formula, space group, method, remark, result
SrCaAl₂ intermetallic, "Amm2, orthorhombic", r2SCAN, "metallic, and in good metals electrons carry most of the heat", B/G ratio 1.70; longitudinal sound velocity v_L 4.90 km s⁻¹; speed of sound (transverse waves) 2.81 km s⁻¹; average sound velocity 3.12 km s⁻¹; Θ_D 295 K; minimum lattice contribution to the thermal conductivity 0.59 W/mK
La₂Cu₂In intermetallic, "P4/mbm, tetragonal", r2SCAN, -, mean net atomic charge of La from Bader analysis 1.32 e; mean net atomic charge of Cu from Bader analysis -0.92 e; mean net atomic charge of In from Bader analysis -0.80 e
O₂₄P₆V₇, "P-1, triclinic", HSE06, -, largest sphere-integrated V moment magnitude 2.27 μB
AsCdPSi, "Cc, monoclinic", r2SCAN, -, K_0 75 GPa